With MGGAC, we obtain for tetragonal Ir4FeSr2Ge3 in P-4m2 a calculated band gap of 0.00 eV.

With HSE06 hybrid DFT, we obtain for orthorhombic In2AlPdRh2Zr3 in Amm2 (biaxially strained by -2% in the (001) plane) a calculated band gap of 0.00 eV.